| Compound | Symmetry | Theory | Result |
|---|---|---|---|
| Nb$_{2}$RuS$_{6}$ | Cm | DFT-r2SCAN | volume of the unit cell (Z = 2) 354.1 Å³; volume per atom 19.67 Å³ |
| RbKTe$_{5}$ | Cm | DFT-PBEsol | unit cell volume 516.3 Å³; number of formula units Z 2 |
| NaIn(SeO$_{4}$)$_{2}$ | C2/m | r²SCAN+rVV10 | unit cell volume 329.8 Å³; number of atoms in the cell 24; volume per atom 13.74 Å³ |
| TiNbVMoC4 | P3m1 | DFT-r2SCAN | cell volume V 80.80 Å³; number of formula units Z 1 |